Hf-Pd-Au compound Hf₂PdAu₆ (No. 12)
functional: r2SCAN meta-GGA
unit-cell volume (Z = 2): 320.4 Å³

Mg-Ni-Cu compound Mg₄NiCu (No. 124)
functional: MACE-MPA-0 (machine-learned potential)
unit-cell volume: 214.1 Å³
number of formula units Z: 2

Al₂MgSe₂Te₂ (No. 5)
functional: PET-OMat-S+D3(BJ) (machine-learned potential)
unit-cell volume: 393.0 Å³
number of atoms in the cell: 14

Fe-Co-Ni compound Fe₄CoNi₃ (No. 123)
functional: PET-OMat-S (machine-learned potential)
unit-cell volume: 89.62 Å³
number of atoms in the cell: 8
volume per atom: 11.20 Å³

B2 MgAu (Pm-3m)
functional: r2SCAN meta-GGA
unit-cell volume: 35.02 Å³
number of formula units Z: 1

Ba13Se9S3 (R3)
functional: r2SCANh
unit-cell volume (hexagonal axes): 2788 Å³
number of formula units Z: 3

V-Mn-Fe-Al compound VMnFeAl (No. 216)
functional: r2SCAN meta-GGA
unit-cell volume (16 atoms): 213.3 Å³
volume per atom: 13.33 Å³

ordered Sn₀.₂Si₀.₈C (No. 156)
functional: PET-OMAD-S (machine-learned potential)
unit-cell volume (10 atoms): 114.0 Å³
volume per atom: 11.40 Å³

Hf₂ZrO₆ (hafnium zirconium oxide) (No. 139)
functional: GGA-PBEsol
unit-cell volume (18 atoms): 191.6 Å³

ZrMoS₄ (zirconium molybdenum sulfide) (No. 187)
functional: GFN1-xTB (tight binding)
remark: doubtful: it relaxed to a cell whose proportions differ from the given one's by over 8%
unit-cell volume: 116.8 Å³
number of atoms in the cell: 6

ordered Rb₀.₅Na₀.₅ZnP (No. 164)
functional: r2SCAN meta-GGA
unit-cell volume (6 atoms): 137.2 Å³
volume per atom: 22.87 Å³

MoHfCN (No. 156)
functional: GGA-PBEsol
unit-cell volume (Z = 1): 43.75 Å³

lithium metathiogermanate (No. 44)
functional: r2SCAN+rVV10
unit-cell volume (12 atoms): 238.1 Å³
volume per atom: 19.84 Å³

AgNiSe₂ (silver nickel selenide) (No. 166)
functional: r2SCAN meta-GGA
unit-cell volume (hexagonal axes, Z = 3): 219.4 Å³
volume per atom: 18.28 Å³

ZrNbO₄ (zirconium niobium oxide) (No. 4)
functional: SevenNet-0 (machine-learned potential)
unit-cell volume (12 atoms): 140.7 Å³
volume per atom: 11.72 Å³

C₁₃H₁₇Br₂N₅O₂Pt (No. 2)
functional: HSE06+D3(BJ)
remark: doubtful: the cell isn't fully relaxed
unit-cell volume (Z = 2): 894.2 Å³
volume per atom: 11.18 Å³

Fe₃AlSi₂ (iron aluminum silicide) (No. 191)
functional: r2SCAN meta-GGA
unit-cell volume (6 atoms): 80.76 Å³

Co-Ga-Al-Sn compound Co₄GaAl₂Sn (No. 47)
functional: PET-OMat-S (machine-learned potential)
unit-cell volume: 101.9 Å³
number of atoms in the cell: 8

RbFeTi₂O₆ (rubidium iron titanium oxide) (No. 10)
functional: r2SCAN meta-GGA
unit-cell volume: 278.6 Å³
number of formula units Z: 2

Rh₂UO₆ (rhodium uranium oxide) (No. 136)
functional: HSE06 hybrid DFT
unit-cell volume: 209.5 Å³
number of atoms in the cell: 18

scheelite-type potassium perruthenate
functional: r2SCAN meta-GGA
unit-cell volume (Z = 4): 402.7 Å³
volume per atom: 16.78 Å³

Cu2SrGeS4 (I-42m)
functional: GGA-PBEsol
unit-cell volume (16 atoms): 319.0 Å³
volume per atom: 19.93 Å³

Fr₂MgZnI₆ (francium magnesium zinc iodide) (No. 164)
functional: SCAN
unit-cell volume: 414.0 Å³
number of formula units Z: 1

body-centered cubic niobium metal
functional: GFN1-xTB (tight binding)
unit-cell volume (2 atoms): 38.22 Å³